First-principles data

HSE06 hybrid DFT predicts that Ag2FeBr4 [Cmmm] (remark: another spin order may be lower) has a total magnetic moment of 4.00 μB per formula unit. r2SCAN meta-GGA predicts that potassium fluoroborate (KBF₄) [I4̄] has a magnetic moment per formula unit of 0.00 μB. PBE+U gives KCuMnF6 [P-1] a total spin moment of 0.00 μB/formula unit. r2SCAN meta-GGA predicts that Ni₅P (nickel phosphide) [C2/m] has a net moment per formula unit of 0.45 μB. MS-B86bl gives BaHo₂PdO₅ (barium holmium palladium oxide) [P4/mbm] (remark: other calculations of this phase find no net moment) a total magnetic moment of 8.00 μB per formula unit. DFT-LDA gives intermetallic PtPdNi₂ [P4mm] (remark: another spin order may be lower) a magnetic moment per formula unit of 1.90 μB. r2SCAN meta-GGA predicts that KRaBaPt [P3m1] has a total spin moment of 0.00 μB per formula unit. PBEsol+SOC predicts that CrTiSi₃C₅ [P3m1] (remark: another spin order may be lower) has a net moment of 2.00 μB/formula unit. r2SCAN meta-GGA predicts that ScAu4In [C2/m] has a net moment of 0.00 μB/formula unit. HSE06 hybrid DFT predicts that Tl4SiS4 [Cc] has a magnetic moment of 0.00 μB/formula unit. r²SCAN+rVV10 gives MgAuInSe₃ (magnesium gold indium selenide) [P1] a magnetic moment of 0.00 μB per formula unit. r2SCAN meta-GGA predicts that Ba₄MnPa₃O₁₂ (barium manganese protactinium oxide) [Im3̄m] has a magnetic moment of 6.0 μB/formula unit. r2SCAN meta-GGA predicts that Rb3Cl2F5 [P-3m1] has a magnetic moment of 0.00 μB/formula unit. LAK predicts that MoFe₂AuN (molybdenum iron gold nitride) [P4/mmm] (remark: doubtful; another spin order may be lower) has a magnetic moment of 5.31 μB per formula unit. r2SCAN meta-GGA gives CaHfNi4Si4 [P4/mmm] a total spin moment per formula unit of 0.00 μB. r2SCAN meta-GGA predicts that HfMoN (hafnium molybdenum nitride) [P4/nmm] has a net moment per formula unit of 0.00 μB.